PBEsol run on Au3TlTiS4 [P-43m] finished: ε(0) = 11.5
r2SCAN+rVV10 run on PuSb2 (plutonium diantimonide) [Cmce] finished: mean atomic volume = 27.8 Å³ per atom